Calculated properties

LAK gives Be$_4$FeSn [F$\bar{4}$3m] a cell volume (24 atoms) of 242.6 Å³.
revTPSS predicts that FeSi-type rhenium monosilicide has a cell volume of 107.1 Å³ and a number of formula units Z of 4.
GGA-PBEsol predicts that AlN (aluminium nitride) [F$\bar{4}$3m] has a cell volume (8 atoms) of 84.02 Å³.
GGA-PBE predicts that Ba2ZrHfO6 [P4/mmm] has a cell volume (10 atoms) of 150.1 Å³.
GGA-PBEsol predicts that Mo$_3$Nb$_2$Si [Cmmm] has a cell volume of 185.9 Å³, a number of atoms in the cell of 12 and a volume per atom of 15.49 Å³.
HSE06+D3 predicts that C10H4F2O2Te [Pnma] has a cell volume (Z = 4) of 953.5 Å³.
rev-vdW-DF2 predicts that SeTeV [P$\bar{3}$m1] has a cell volume (12 atoms) of 268.6 Å³.
HSE gives LN-type zinc metatitanate a cell volume (hexagonal axes) of 307.9 Å³ and a number of formula units Z of 6.
GGA-PBEsol predicts that cubic perovskite potassium lead tribromide has a cell volume of 201.1 Å³ and a number of atoms in the cell of 5.
MACE-MPA-0 (machine-learned potential) predicts that Ag$_3$Pt [I4/mmm] has a cell volume of 137.9 Å³ and a number of formula units Z of 2.
GGA-PBE gives Sr2Cu3O2(BO3)2 [C2/m] a cell volume (Z = 2) of 430.8 Å³.
MACE-MPA-0 (machine-learned potential) gives Mo (molybdenum) [Im$\bar{3}$m] a cell volume of 31.29 Å³ and a number of atoms in the cell of 2.
r²SCAN gives MgVRh [I4/mmm] a cell volume (Z = 4) of 197.5 Å³.
r²SCAN predicts that As$_4$Pd$_4$TiZr$_2$ [Pm] has a cell volume of 195.8 Å³ and a number of atoms in the cell of 11.
PET-MAD-S 1.6 (machine-learned potential) gives Al$_2$Bi$_3$Ga [P3m1] a cell volume (6 atoms) of 193.8 Å³.
r²SCAN+U predicts that Fe2TcO5 [C2/c] has a cell volume of 332.5 Å³, a number of formula units Z of 4 and a volume per atom of 10.39 Å³.
vdW-DF-C09 predicts that GaGe$_2$SnSr$_2$Zn$_4$ [Amm2] has a cell volume of 415.8 Å³ and a number of atoms in the cell of 20.
GGA-PBEsol gives InGa3P2Sb2 [C2] a cell volume of 403.5 Å³ and a number of formula units Z of 2.
GGA-PBEsol predicts that CuK$_2$P [Cmcm] has a cell volume of 407.0 Å³ and a number of formula units Z of 4.
GGA-PBEsol gives Al$_2$In$_2$NP$_3$ [Pmm2] a cell volume (8 atoms) of 158.2 Å³.
PET-OMat-S (machine-learned potential) gives PtNiGe2 [P21/m] a cell volume (8 atoms) of 122.7 Å³.
GGA-PBE gives ordered Si$_{0.5}$Ge$_{0.5}$ [R$\bar{3}$m] a cell volume (hexagonal axes, 12 atoms) of 264.5 Å³.
GGA-PBEsol predicts that Cl$_6$KTc [R$\bar{3}$m] has a cell volume (hexagonal axes) of 601.3 Å³, a number of formula units Z of 3 and a volume per atom of 25.05 Å³.
GGA-PBE gives cubic gallium mononitride a cell volume (Z = 4) of 94.13 Å³.
MS-PBEl predicts that W2Mo2Si7Ge [I4mm] has a cell volume of 326.8 Å³ and a number of formula units Z of 2.
GGA-PBEsol gives Au$_3$CsK$_2$Sb$_2$ [R$\bar{3}$m] a cell volume (hexagonal axes, Z = 3) of 739.8 Å³.
DFT-LDA predicts that Zn$_3$N$_2$ (trizinc dinitride) [P6$_3$/mmc] has a cell volume of 111.8 Å³ and a number of formula units Z of 2.
r²SCAN gives Sc3Ni2Si [Fd-3m] a cell volume of 1548 Å³ and a number of formula units Z of 16.
AM05 predicts that Sr2AgCuS2F2 [P-4m2] has a cell volume (8 atoms) of 139.4 Å³.
r²SCAN gives Mg$_8$Pt [I4/mmm] a cell volume of 364.3 Å³, a number of atoms in the cell of 18 and a volume per atom of 20.24 Å³.
r²SCAN predicts that W5As4 [I4/m] has a cell volume of 304.7 Å³, a number of atoms in the cell of 18 and a volume per atom of 16.93 Å³.
r²SCAN gives Sb$_2$O$_5$ (antimonic oxide) [C2/c] a cell volume of 324.0 Å³, a number of formula units Z of 4 and a volume per atom of 11.57 Å³.